{"formula": "Mg2InSbN4", "sg": "Pmn2_1", "xc": "r2SCAN+rVV10", "total magnetic moment per atom [μB/atom]": 0.00}
{"formula": "FeIn2Se3S", "sg": "R-3m", "xc": "r2SCAN+rVV10", "total magnetic moment per atom [μB/atom]": 0.00}
{"formula": "thallium chromium telluride (TlCr2Te4)", "sg": "C2/m", "xc": "r2SCAN+rVV10", "remark": "the magnetic order is undecided", "total magnetic moment per atom [μB/atom]": 0.79}
{"formula": "intermetallic Cr2Rh3Ir3", "sg": "P-6m2", "xc": "r²SCAN", "total magnetic moment per atom [μB/atom]": 0.15}
{"formula": "magnesium niobium oxide (Mg3NbO5)", "sg": "P1", "xc": "r²SCAN", "total magnetic moment per atom [μB/atom]": 0.00}
{"formula": "MnCo4Al5", "sg": "P4/m", "xc": "r²SCAN", "remark": "the magnetic order is undecided", "total magnetic moment per atom [μB/atom]": 0.14}
{"formula": "intermetallic Ti4MnRu5", "sg": "P4/mmm", "xc": "r²SCAN", "total magnetic moment per atom [μB/atom]": 0.00}
{"formula": "intermetallic YSc3In4", "sg": "Pmma", "xc": "r²SCAN", "total magnetic moment per atom [μB/atom]": 0.00}